Simulation summary

Task: estimate the PET-OMat-S (machine-learned potential) result for Sc₃Te₂Se in P-3m1.
Answer: bulk modulus 66 GPa

Task: estimate the LDA result for a neutral As-on-P antisite in Rb2AsP2 in Fmmm (50-atom cell).
Answer: calculated widest gap near the Fermi level 0.368 eV and calculated gap between filled and empty levels 0.368 eV